DFT results

With r²SCAN+rVV10, we obtain for ThNI in P4/nmm a hole effective mass averaged in the layer plane of 0.89 m_e.
Calculations on an ultrathin sheet of ZrHfS$_{2}$Te$_{2}$ in Pm (1 layer thick) with PBE+D3(BJ) yield an energy of cleavage of 0.44 J/m^2.
With r²SCAN+rVV10, we obtain for Cs2MoS4 in Pnma a D$_{calc}$ of 3.55 g/cm^3, an E$_{hull}$ (compound itself excluded from the hull) of -72 meV/atom and a cohesive energy of the solid of 4.03 eV atom⁻¹.
With DFT-PBE, we obtain for the lithium magnesium silicide Li$_{6}$MgSi$_{2}$ in P3m1 a mean atomic volume of 15.4 Å3/atom.
Calculations on the Li-Ca-Al compound LiCaAl in Pnma with DFT-r2SCAN yield a mean atomic volume of 22.9 Å3/atom.
As measured, CaF2 (Fm-3m) has a bulk modulus of 84.1 GPa (single crystal, 298 K, from single-crystal elastic constants). With DFT (LDA), we obtain for α-CaF$_{2}$ a K$_{0}$ of 102 GPa.
Calculations on antiperovskite AuCa$_{3}$N (at: M) with PBEsol, harmonic yield a PBEsol frequency of the lowest zone-center optical mode (imaginary given as negative) of 70 1/cm, a highest Γ-point phonon frequency without LO-TO splitting (PBEsol) of 325 1/cm, a lowest cell-doubling zone-boundary phonon frequency from PBEsol (imaginary frequencies given as negative) of -38 1/cm, a most negative phonon frequency (PBEsol, 0 if no imaginary modes) of -38 1/cm, an upper edge of the PBEsol phonon spectrum of 411 1/cm and a PBEsol phonon frequency of the octahedral tilting mode (imaginary shown as negative) of -38 1/cm.
With DFT-r2SCAN, we obtain for the yttrium iron nitride YFeN$_{2}$ in I$\bar{4}$2d a magnetization M of 0.00 μB/atom.
Experimentally, MoC (phase not stated) has a formation enthalpy of -28.5 kJ/mol (298.15 K). Calculations on TiP-type MoC with DFT-r2SCAN yield a formation energy from the elements of 0.07 eV atom⁻¹.
Calculations on Cs$_{2}$FI in P4/mbm with WC yield an electron effective mass m* of 0.38 m_e.
Calculations on Li$_{4}$H$_{3}$Cl in Pm$\bar{3}$m with PET-OMAD-S (machine-learned potential) yield a G$_{H}$ of 28.81 GPa, an aggregate Young's modulus Y (VRH) of 66.98 GPa, a maximum zone-centre phonon frequency ω$_{max}$ of the modelled cell of 724.2 1/cm, a Poisson's ratio (Voigt–Reuss–Hill average) of 0.162, an aggregate compressional wave velocity V$_{P}$ of 7.670 km s⁻¹ and a shear sound speed (polycrystalline) of 4.870 km s⁻¹.
Calculations on the Fe-Pt compound Fe$_{3}$Pt in Pm$\bar{3}$n with DFT-PBE yield a D$_{calc}$ of 11.39 g/cm^3, an E$_{hull}$ (compound itself excluded from the hull) of 24 meV/atom, a cohesive energy of the solid of 5.16 eV atom⁻¹ and a N(E$_{F}$) of 0.98 per eV per atom.
With DFT-r2SCAN, we obtain for the lithium ytterbium oxide Li$_{2}$Yb$_{8}$O$_{9}$ in P$\bar{3}$1m a formation energy from the elements of -2.90 eV atom⁻¹.
With DFT-r2SCAN, we obtain for ReSbO$_{6}$ in R$\bar{3}$ a shear elastic modulus of 93 GPa and an E of 195 GPa.
Calculations on the lithium strontium aluminum fluoride LiSrAlF$_{6}$ in P$\bar{3}$1c with DFT-r2SCAN yield a formation energy from the elements of -3.87 eV atom⁻¹.
Calculations on the potassium platinum bromide K$_{2}$PtBr$_{4}$ in P4/mmm (biaxially strained by -2% in the (001) plane) with DFT-r2SCAN yield an electron effective mass m* of 0.67 m_e.
Calculations on the strontium indium nitride Sr$_{4}$In$_{4}$N in P4/mmm with a learned potential, which relaxed it where DFT didn't yield a relaxed volume (MLIP only) of 28.13 Å3/atom, a formation energy of the structure optimised solely with a machine-learnt potential of -0.450 eV atom⁻¹ and a ML-predicted energy above hull at the ML-relaxed geometry of 118 meV/atom.
Calculations on Si$_{2}$GeSn in Fmm2 (-0.5% [010] uniaxial strain) with DFT-PBE yield a mean atomic volume of 26.3 Å3/atom.
Measurements on unstrained SnO2 (P42/mnm) find an electron mass of 0.3 m_e (density-of-states). With DFT-PBEsol, we obtain for rutile SnO$_{2}$ in P4$_{2}$/mnm (biaxially strained by -0.5% in the (001) plane) an electron effective mass m* of 0.18 m_e.
Calculations on the barium copper niobium nitride Ba$_{3}$CuNbN$_{4}$ in P4/nmm (non-spin-polarized) with DFT-r2SCAN yield a D$_{calc}$ of 5.86 g/cm^3, a cohesive energy of the solid of 4.80 eV atom⁻¹ and a N(E$_{F}$) of 0.34 per eV per atom.
Calculations on Cr$_{3}$B$_{2}$O$_{8}$ in R$\bar{3}$m with DFT-PBE yield a magnetization M of 0.00 μB/atom.
With DFT-PBEsol, we obtain for the barium europium bismuth oxide Ba$_{2}$EuBiO$_{6}$ in R$\bar{3}$ a PBEsol band gap excluding f states (at the Hubbard-I valence) of 2.2 eV.
Calculations on Sr$_{3}$TeO$_{6}$ in R$\bar{3}$ with DFT-r2SCAN yield a magnetization M of 0.00 μB/atom.
With MACE-MPA-0 (machine-learned potential), we obtain for a (001) slab of orthorhombic Mo$_{2}$C (10.4 Å thick film) an E$_{surf}$ of 3.24 J/m^2.
Calculations on the calcium iron tantalum oxide Ca$_{2}$FeTaO$_{6}$ in R3 with r²SCAN+U yield an energy advantage of parallel spin alignment over the best alternative arrangement of -16 meV per magnetic atom.
With PET-OMAD-S (machine-learned potential), we obtain for the hafnium molybdenum nitride HfMoN$_{2}$ in P$\bar{6}$m2 (using the HfNbN$_{2}$ cell parameters) a lowest ω$_{opt}$(Γ) (< 0 if imaginary) of 102.5 1/cm.
Calculations on LuO$_{3}$H$_{3}$ in R3c with DFT-HSE06 yield a theoretical smallest valence-to-conduction band separation at the same k-point of 6.07 eV.
With r²SCANh, we obtain for the barium strontium niobium oxide Ba$_{2}$Sr$_{2}$Nb$_{2}$O$_{9}$ in P$\bar{3}$ a formation energy from the elements of -3.20 eV atom⁻¹.
With r²SCAN+rVV10, we obtain for ScHSe in P-6m2 a D$_{calc}$ of 5.03 g/cm^3, an E$_{hull}$ (compound itself excluded from the hull) of -74 meV/atom and a cohesive energy of the solid of 4.54 eV atom⁻¹.
Calculations on Zr$_{2}$CB in P$\bar{3}$m1 with PET-OMat-S (machine-learned potential) yield a lowest ω$_{opt}$(Γ) (< 0 if imaginary) of 207.6 1/cm.
Calculations on the potassium tantalum molybdenum oxide KTaMoO$_{6}$ in Cmm2 (gap: G0W0, wavelength: 285, thickness: 500) with r²SCAN with independent particles and G0W0's gap, at long wavelengths yield a n(0) (IPA) of 2.22 and a long-wavelength birefringence in the independent-particle approximation of 0.055.
Calculations on Ba–O in AlN with VASP (HSE06 on PBE+U geometries) yield a defect level (VBM = 0) of 1.365 eV, a log₁₀ of the hole capture constant c$_{p}$ of -11.1 cm³/s and a radiative C$_{n}$ of 2.54 10⁻¹³ cm³/s.